{"compound": "CaY₂Si₃O₁₀", "space_group": "P-1", "method": "r²SCAN", "average volume per atom [Å³/atom]": 12}
{"compound": "Ba₂SiSe₄", "space_group": "P2₁/m", "system": "silicon monovacancy (VSi)", "method": "r²SCAN+rVV10 with HSE06 band edges", "(3-/2-) thermodynamic transition level above the valence band edge [eV]": 2.28, "(3-/2-) thermodynamic transition level below the conduction band edge [eV]": 0.97, "(4-/3-) thermodynamic transition level above the valence band edge [eV]": 2.34, "(4-/3-) thermodynamic transition level below the conduction band edge [eV]": 0.91}